LuBiTi2O7 (Ima2)
functional: r2SCAN+U
net moment per formula unit: 0.00 μB

Ru3Rh3Co2 (R-3m)
functional: PBEsol
remark: another spin order may be lower
net moment per formula unit: 3.27 μB

Na2CuAlP2 (Ibam)
functional: r2SCAN+rVV10
net moment per formula unit: 0.00 μB

double perovskite La2MnNiO6 (P21/c)
functional: BEEF-vdW
net moment per formula unit: 5.0 μB